DFT results

HSE06 with spin–orbit coupling gives free holes in o-silicon phosphide a maximum PF/τ at 300 K of 5.6 ×10¹⁰ W/(m K² s), a maximum PF/τ at 600 K of 14 ×10¹⁰ W/(m K² s) and a maximum PF/τ at 900 K of 20 ×10¹⁰ W/(m K² s).
r2SCAN with spin–orbit coupling predicts that electrons in the conduction band of TaN (tantalum mononitride) [I41md] (remark: The undoped crystal's own electrons and holes change the coefficient by 10 μV/K or more up to 10¹⁸ per cm³ at 600 K and up to 10¹⁹ at 900 K, and the second set's often at heavier doping and lower temperature too. Those values, of which some even have their sign reversed, hang on the gap, and on giving electrons and holes the same relaxation time. r2SCAN usually makes a gap too narrow. HSE06 gives these bands a gap of 0.75 eV) has a maximum power factor divided by relaxation time at 300 K with a Seebeck coefficient magnitude of at least 100 μV/K of 16 ×10¹⁰ W/(m K² s).
r2SCAN with spin–orbit coupling predicts that electrons in the conduction band of barium gallium hafnium oxide Ba3Ga2HfO8 [P-3m1] has a maximum power factor divided by relaxation time at 900 K with a Seebeck coefficient magnitude of at least 100 μV/K of 12 ×10¹⁰ W/(m K² s).
HSE06 with spin–orbit coupling gives electrons in YNbO4 [P2/c] a maximum PF/τ at 300 K of 11 ×10¹⁰ W/(m K² s), a maximum PF/τ at 600 K of 20 ×10¹⁰ W/(m K² s) and a maximum PF/τ at 900 K of 25 ×10¹⁰ W/(m K² s).